Calculated properties

[r2SCAN] ordered Ba0.6Sr0.4 (R-3m, rhombohedral): barium 5d density of states at the Fermi energy per eV per barium atom = 1.20, strontium 4d density of states at the Fermi energy per eV per strontium atom = 0.62
[r2SCAN] Sc3CoAl3Sn2 (P-62m): average interband contribution to Im(ε) in the 800–2500 nm range = 17
[r2SCAN+rVV10] C12H18NiO4 (P-1, triclinic): Vzz(Ni) = -18.9 ×10²¹ V/m², Ni-site field-gradient asymmetry parameter = 0.46, Ni quadrupolar coupling magnitude = 74.1 MHz, highest-frequency Ni NQR line = 38.3 MHz
[r2SCAN+rVV10] half-Heusler TaRuSb (110) on orthorhombic BaNb2O6 (010): ideal work of separation = 1.45 J m-2, minimum atom–atom distance between film and substrate = 1.88 Å, interface dipole = 0.30 eV
[r2SCAN+U] NiSnP2O8 (P2_1/m, monoclinic): effective mass of electrons along the crystallographic b axis = 0.44 m_0, electron effective mass me* at 10° from c = 0.66 m_0, electron effective mass at 10° from the normal to the bc plane = 0.86 m_0
[r2SCAN with HSE06 band edges] GaZn2O2N (Cmc2_1, orthorhombic), magnesium replacing gallium: no. of unpaired electrons for defect charge 0 = 1, no. of unpaired electrons for defect charge -1 = 0.00
[SevenNet-l3i5 (machine-learned potential)] CoRuTiSc (P4mm, tetragonal): average volume per atom = 14.9 Å³ per atom
[r2SCAN+rVV10 and r2SCAN] CrCu2Se4 (I-42m, tetragonal): square of the largest thickness-shear coupling factor k = 0.7 %, maximum e31,f of a clamped film = 0.11 C m⁻², largest energy harvesting figure of merit e31,f²/ε = 0.12 GPa
[r2SCAN] CaMg8Cu4 (I4/mmm): bulk modulus B = 55 GPa
[r2SCAN] TaYBa2O6 (I4/m, tetragonal), electron self-trapping: level position below the CBM = 0.71 eV, lattice distortion energy = 0.71 eV
[vdW-DF3-opt1] Hf2N2Se (Immm, orthorhombic) (remark: doubtful): conduction-band effective mass = 0.42 m_0
[r2SCAN] Li2Cr2O7·2H2O (C2/c): static εr = 6.6
[r2SCAN] Au2CuNi (Cmmm, orthorhombic): Cu quadrupolar coupling magnitude = 5.13 MHz, highest-frequency Cu NQR line = 2.69 MHz
[r2SCAN] Ag7Mg2Ca3 (R-3m, rhombohedral): number of electrons in occupied 4d states per Ag atom = 9.9, mean energy of the filled silver 4d states measured from the Fermi level = -5.03 eV
[r2SCAN] Os3YRb2O12 (R-3m, rhombohedral): Os-site μ_spin magnitude (incl. SOC) = 0.27 μ_B, spin contribution to the total magnetic moment with SOC = 2.17 μB per formula unit
[r2SCAN+rVV10] VPdTe4 (Cm, monoclinic): DOS at the Fermi level = 0.41 per eV per atom
[r2SCAN] Sr5Ge3 (I4/mcm), (001) surface, ending in Ge over 2 Sr and, on the other side, ending in 2 Sr over SrGe2: avg. surface energy γs = 0.82 J m-2, mean surface stress (fxx + fyy)/2 (tension positive) = -0.6 N/m
[r2SCAN+rVV10] CuCoLa2O6 (R-3, rhombohedral), (11-20) slab, film 10.9 angstroms in thickness (remark: doubtful): magnetization M = 0.20 Bohr magnetons per atom
[r2SCAN with HSE06 band edges] ZnMg2S3 (Cc, monoclinic), magnesium vacancy, Wyck. 4a, frac. coords. 0 0.08 0 (remark: further charges may be stable): ε(3+/2+) − Ev = 0.41 eV, Ec − ε(3+/2+) = 3.69 eV, ε(2+/-) − Ev = 0.97 eV, Ec − ε(2+/-) = 3.13 eV, ε(-/2-) − Ev = 2.14 eV, Ec − ε(-/2-) = 1.96 eV
[PBEsol] Al3Ga3P4As2 (Cm, monoclinic), neutral phosphorus on the aluminum site (next to 1 As and 3 P), relative to the pure elements, supercell of 36 atoms: ΔEf = 2.73 eV
[HSE06 with r2SCAN's spin-orbit shift] BiTeBr/WSe2 van der Waals heterostructure (remark: unreliable, as it has next to no gap): calculated band gap of WSe2 = 1.72 eV
[r2SCAN+SOC] NiSi64 (P-43m, cubic) (remark: The undoped crystal's own electrons and holes change the coefficient by 10 μV/K or more up to 10¹⁸ per cm³ at 600 K and up to 10¹⁹ at 900 K, and the second set's often at heavier doping and lower temperature too. Those values, of which some even have their sign reversed, hang on the gap, and on giving electrons and holes the same relaxation time. HSE06 gives these bands a gap of 0.98 eV): ni(300 K) = 5.3e+14 cm⁻³, ni(600 K) = 3.8e+17 cm⁻³, ni(900 K) = 4.7e+18 cm⁻³
[r2SCAN] Nb5Ta7 (Cmmm, orthorhombic): average Bader charge of Ta = -0.06 e, average Bader charge of Nb = 0.08 e
[r2SCAN+SOC] Li2MgSiO4 (P21/c), electrons: thermopower at 900 K for a doping level of 1e+18 cm⁻³ = -551 uV/K, thermopower at 900 K for a doping level of 1e+19 cm⁻³ = -354 uV/K, thermopower at 900 K for a doping level of 1e+20 cm⁻³ = -170 uV/K
[r2SCAN] LaBa5O6 (C2/m, monoclinic): rms vibrational amplitude of O in the a direction at 298 K = 0.105 Å, rms displacement of O along the b axis at 298 K = 0.106 Å, root-mean-square displacement of oxygen along the c axis at 298 K = 0.105 Å
[r2SCAN] AgSrP2O7 (P2_1/c, monoclinic): E above hull = 0.0 meV/atom, cohesive energy per atom = 5.16 eV atom⁻¹, mass density = 4.18 g/cm3
[r2SCAN] (H3O)Al(H5O2)F5·2H2O (Pc, monoclinic): powder SHG coefficient = 0.06 pm/V, maximum SHG coefficient d for parallel pump and harmonic polarizations = 0.14 pm/V, Miller's delta = 0.060 pm/V
[HSE06+SOC] Y3BiO7 (P-1), holes: thermopower at 900 K for a doping level of 1e+18 cm⁻³ = 810 uV/K, thermopower at 900 K for a doping level of 1e+19 cm⁻³ = 612 uV/K, thermopower at 900 K for a doping level of 1e+20 cm⁻³ = 413 uV/K, thermopower at 900 K for a doping level of 1e+21 cm⁻³ = 217 uV/K
[r2SCAN] ZrAgZnSn (Pmmm), Ge substituting for Sn, 1 in 8: a = 4.090 Å, unit cell dimension b = 4.194 Å, unit cell dimension c = 4.402 Å, average nearest-neighbor distance at the 12-coordinate dopant site = 2.957 Å, change in average atomic volume = -1.046 %
[r2SCAN+SOC] tetragonal As2O5, hole transport (remark: The holes are so heavy that they may hop rather than move in bands, which the calculation assumes): thermopower at 300 K for a doping level of 1e+18 cm⁻³ = 678 uV/K, thermopower at 300 K for a doping level of 1e+19 cm⁻³ = 480 uV/K, thermopower at 300 K for a doping level of 1e+20 cm⁻³ = 285 uV/K, thermopower at 300 K for a doping level of 1e+21 cm⁻³ = 115 uV/K
[r2SCAN+rVV10] SrBr2·2H2O (C2/m, monoclinic): E above hull = 53 meV/atom, cohesive energy per atom = 3.72 eV atom⁻¹, mass density = 2.88 g/cm3
[r2SCAN] Zr3Hf8 (R-3m, rhombohedral): calculated SOC-corrected band gap = 0.00 eV